With r2SCAN+rVV10, we obtain for CsRb2NpCl8 (P2/m) a DOS at EF with SOC of 0.59 per eV per atom.
Calculations on Li4AgNp3Se8 (R-3m) with DFT (r2SCAN) yield a DOS at EF with SOC of 0.40 per eV per atom.
Calculations on Mg4MnPt15 (P4/mmm) with DFT (r2SCAN) yield a DOS at EF with SOC of 0.88 per eV per atom and an E_coh with spin-orbit coupling of 4.94 eV/atom.
Calculations on Ba2RhPd4Sb3 (P-4m2) with DFT (r2SCAN) yield a DOS at EF with SOC of 0.74 per eV per atom.
With DFT (r2SCAN), we obtain for SnSbF6 (Fm-3m) a DOS at EF with SOC of 0.23 per eV per atom.
With DFT (r2SCAN), we obtain for Pt2P (Cmc21) a DOS at EF with SOC of 0.25 per eV per atom and an E_coh with spin-orbit coupling of 4.88 eV/atom.
With DFT (r2SCAN), we obtain for Ca6Ag2AuN (P2_1/c) a DOS at EF with SOC of 0.31 per eV per atom.
Calculations on Sc5TaIr6 (Immm) with DFT (r2SCAN) yield a DOS at EF with SOC of 0.29 per eV per atom and an E_coh with spin-orbit coupling of 6.49 eV/atom.
With r2SCAN+U, we obtain for BiCoRhO6 (P312) a DOS at EF with SOC of 0.37 per eV per atom.
Calculations on Sr3AuSn3Bi2 (P-62m) with r2SCAN+rVV10 yield a DOS at EF with SOC of 0.50 per eV per atom.
With DFT (r2SCAN), we obtain for ZrNiRhIr (Pmmm) a DOS at EF with SOC of 0.79 per eV per atom and an E_coh with spin-orbit coupling of 6.10 eV/atom.
With DFT (r2SCAN), we obtain for Y2Ru2Ir3B4 (Fmmm) a DOS at EF with SOC of 0.54 per eV per atom and an E_coh with spin-orbit coupling of 6.60 eV/atom.
With r2SCAN+rVV10, we obtain for BiSc4Te3 (Cmmm) a DOS at EF with SOC of 0.64 per eV per atom.
With DFT (r2SCAN), we obtain for Y2Ni4SbAs3 (P-4m2) a DOS at EF with SOC of 0.49 per eV per atom.
With DFT (r2SCAN), we obtain for LaAu2Ga3 (P6/mmm) a DOS at EF with SOC of 0.30 per eV per atom.
Calculations on V6WCo (Pm-3) with DFT (r2SCAN) yield a DOS at EF with SOC of 1.11 per eV per atom and an E_coh with spin-orbit coupling of 5.02 eV/atom.